DFT results

vdW-DF-C09 predicts that trigonal InNaS$_{2}$ in P-3m1 has a conventional cell volume of 85.04 Å³, a number of formula units Z of 1 and a volume per atom of 21.26 Å³. PET-OMat-S (machine-learned potential) gives orthorhombic Ga$_{4}$NP$_{2}$Sb in Pmm2 a conventional cell volume (8 atoms) of 161.5 Å³ and a volume per atom of 20.19 Å³.